Simulation summary

| crystal | symmetry | system | theory | remark | result |
|---|---|---|---|---|---|
| ScAg2Zn | I-4m2 | - | r²SCAN | - | quadrupole coupling size (Zn) 5.46 MHz; highest NQR line (Zn) 1.64 MHz |
| tetragonal In2AuPd | P4/mmm, No. 123 | at 5 gigapascals | SevenNet-l3i5 (machine-learned potential) | doubtful: it relaxed to a cell whose proportions differ from the given one's by over 8% | lowest optical phonon at the zone centre (negative if imaginary) 48.35 cm⁻¹ |